Computed values

- monoclinic SrAu2GeS2Se2 (space group #5): HSE06 volume of the unit cell (16 atoms) 427.7 Å³, volume per atom 26.73 Å³
- monoclinic Na3Mn2SbO6 (space group #12): SevenNet-0 (machine-learned potential) conventional cell volume 293.6 Å³, number of formula units Z 2
- tetragonal WCo2Pt (space group #123): r²SCAN unit-cell volume (Z = 1) 50.72 Å³, volume per atom 12.68 Å³
- orthorhombic WIrNiSi3 (space group #25): PET-OMat-S (machine-learned potential) unit cell volume (Z = 1) 91.84 Å³
- zircon-type LuVO4: HSEsol unit-cell volume 299.5 Å³, number of formula units Z 4
- cubic TiO2 (space group #227): GGA-PBEsol conventional cell volume (48 atoms) 577.3 Å³
- cubic MgSnO3 (space group #221): HSE06 volume of the unit cell (5 atoms) 62.81 Å³
- NiAs-type SnCu (space group P63/mmc): MS2 unit cell volume (Z = 2) 72.44 Å³
- Fe3In4 (space group C2/m): GGA-PBEsol conventional cell volume (Z = 2) 254.8 Å³, volume per atom 18.20 Å³
- monoclinic SrCaMgSe3 (space group #15): HSE06 unit-cell volume (Z = 4) 620.8 Å³, volume per atom 25.86 Å³
- Na2CuInP2 (space group P-4m2): GGA-PBE unit cell volume (Z = 1) 121.6 Å³, volume per atom 20.26 Å³
- orthorhombic ScNiP (space group #62): r2SCAN+rVV10 unit cell volume (Z = 4) 164.6 Å³, volume per atom 13.72 Å³
- hexagonal Sc3Ag2Zn3 (space group #189): GGA-PBEsol volume of the conventional unit cell 147.7 Å³, number of atoms in the cell 8
- orthorhombic Hf2ZrGeO8 (space group #65): GGA-PBEsol cell volume 280.7 Å³, number of atoms in the cell 24, volume per atom 11.69 Å³
- tetragonal HfVAl2 (space group #123): GAM volume of the conventional unit cell 65.05 Å³, number of atoms in the cell 4
- orthorhombic Rb5TaS4F2 (space group #38): r2SCAN+rVV10 cell volume V 753.1 Å³, number of atoms in the cell 24
- monoclinic CaRu2O5 (space group #14): r²SCAN conventional cell volume 691.2 Å³, number of atoms in the cell 64
- Cs3PbCu4(SO4)8 (space group P1): r2SCAN+U cell volume 700.8 Å³, number of atoms in the cell 48, volume per atom 14.60 Å³
- tetragonal LaCuOS (space group #129): MACE-MPA-0 (machine-learned potential) unit-cell volume 136.7 Å³, number of formula units Z 2
- hexagonal-diamond Ge (space group P63/mmc): GFN1-xTB (tight binding) cell volume 97.40 Å³, number of atoms in the cell 4
- Li5SbS4 (space group Immm): r²SCAN unit cell volume 371.4 Å³, number of atoms in the cell 20
- MgCd2CoO4 (space group P3m1): GGA-PBEsol (remark: not the ground state) unit cell volume (Z = 1) 109.8 Å³
- rhombohedral BiCuS2 (space group #166): r²SCAN cell volume V (hexagonal axes) 238.3 Å³, number of atoms in the cell 12
- tetragonal ordered CdSe0.5Te0.5 (space group #115): PET-MAD-S 1.6 (machine-learned potential) unit-cell volume (4 atoms) 128.0 Å³